First-principles data

K3AgCu2F9 [#2] / r²SCAN+U / average Bader charge of K 0.90 e / average Bader charge of Ag 1.20 e / average Bader charge of Cu 1.46 e / average Bader charge of F -0.76 e
TiIr2Cu [#123] / r²SCAN / average Bader charge of Ti 1.60 e / average Bader charge of Ir -0.86 e / average Bader charge of Cu 0.11 e
TaVMo2 [#123] / r²SCAN / average Bader charge of Ta 0.51 e / average Bader charge of V 0.67 e / average Bader charge of Mo -0.59 e
La2Ni4PdGe3 [#115] / r²SCAN / average Bader charge of La 1.56 e / average Bader charge of Ni -0.34 e / average Bader charge of Pd -0.59 e / average Bader charge of Ge -0.39 e